First-principles data

Ge1 Na1 S2 (P2/m) by HSE06 => calculated least direct gap 2.02 eV, calculated band gap with spin-orbit coupling 2.02 eV
Fm-3m ZrN(100) on Pbcn AlTaO4(010) by r2SCAN+rVV10 with HSE06 band edges (remark: this method failed a lab check: a barrier's change between two metals on one substrate) => electron barrier 0.26 eV, hole barrier 4.72 eV
Ce3 Pr1 Rb4 S8 (R-3m) by r2SCAN+rVV10 => energy above hull 0.0 meV/atom, density 4.06 g/cm³, net moment without the 4f moments of Pr 1 μB per formula unit
lanthanum in silver at 500 K by r2SCAN => free energy of segregation to grain boundaries -0.952 eV, segregation energy at the deepest site -1.131 eV, volume added per dissolved atom 19.219 Å³
Mg3HgSe4 (P-43m) by r2SCAN => powder d 12.7 pm/V, largest d with pump and harmonic polarised alike 17.4 pm/V, refractive index 2.31, Miller ratio 0.156 pm/V
I4_1/a SrMoO4(101)/Fm-3m SrF2(111) interface by r2SCAN+rVV10 => work of separation 0.525 J/m², shortest distance across 2.52 Å, interface dipole -0.192 eV
Ac1 Br1 Cl2 (Pm) by r2SCAN + spin-orbit coupling => r2SCAN gap with the coupling 5.01 eV
Cl8 Fe2 Na1 Tl1 (C2/m) by r2SCAN+U+rVV10 => mean Bader charge (Na) 0.89 e, mean Bader charge (Tl) 0.81 e, mean Bader charge (Fe) 1.62 e, mean Bader charge (Cl) -0.62 e
O6 Sr3 Tl2 (Pbam) by r2SCAN => energy above hull 5 meV/atom, cohesive energy 4.45 eV/atom, density 7.24 g/cm³, formation energy with spin-orbit coupling -2.015 eV/atom
Al2 Nb1 Zr2 (P4/mbm) by r2SCAN => resistivity times mean free path along worst axis 21.7 ×10⁻¹⁶ Ω m²
Cu1 Pt1 Zr4 (Cmmm) by r2SCAN => volume 19.8 Å³ per atom
Al1 Ba1 Pd1 Si2 (I4mm) by OFR2 => density of states within about 0.2 eV of the Fermi level 0.348 states/eV per atom